Simulation summary

According to r²SCAN, the 155Gd Mössbauer spectrum of tetragonal GdCuAl3 [I4mm, tetragonal] has an isomer shift against a source in SmPd3 (Gd) of 0.56 mm/s, a quadrupole coupling (Gd) of 3.44 mm/s, a field gradient Vzz (Gd) of 7.82 ×10²¹ V/m² and a field gradient's asymmetry (Gd) of 0.01. According to r²SCAN, the 155Gd Mössbauer spectrum of orthorhombic GdCuSnSe2S [Cmcm, orthorhombic] has an isomer shift against a source in SmPd3 (Gd) of 0.55 mm/s, a quadrupole coupling (Gd) of -2.40 mm/s, a field gradient Vzz (Gd) of -5.45 ×10²¹ V/m² and a field gradient's asymmetry (Gd) of 0.25. According to r²SCAN, the 155Gd Mössbauer spectrum of rhombohedral Gd3BiRu4O14 [R-3m, rhombohedral] has an isomer shift against a source in SmPd3 (Gd) of 0.54 mm/s, a quadrupole coupling (Gd) of -11.02 mm/s and a field gradient Vzz (Gd) of -25.0 ×10²¹ V/m². According to r²SCAN, the 155Gd Mössbauer spectrum of rhombohedral GdYO2 [R-3m, rhombohedral] has an isomer shift against a source in SmPd3 (Gd) of 0.02 mm/s, a quadrupole coupling (Gd) of -23.10 mm/s, a field gradient Vzz (Gd) of -52.5 ×10²¹ V/m² and a field gradient's asymmetry (Gd) of 0.01. According to r²SCAN, the 155Gd Mössbauer spectrum of GGG (Gd3Ga5O12) has an isomer shift against a source in SmPd3 (Gd) of 0.53 mm/s, a quadrupole coupling (Gd) of -4.06 mm/s, a field gradient Vzz (Gd) of -9.22 ×10²¹ V/m² and a field gradient's asymmetry (Gd) of 0.68.